DFT results

calcium molybdenum oxide Ca3Mo2O7 (Cc, monoclinic) by r2SCAN+U and HSE06 => high-frequency dielectric constant 5.27, ε_ion 11.6, refraction index 2.30, Δn 0.073, electronic zero-frequency reflectivity R(0) 0.155, αel 21.4 Å³ per formula unit
Lu8Zr5O22 (Amm2) by r2SCAN0 => high-frequency dielectric constant 3.22, lowest zone-centre optical mode frequency 28 cm⁻¹, maximum zone-center phonon frequency with LO-TO splitting 892 cm⁻¹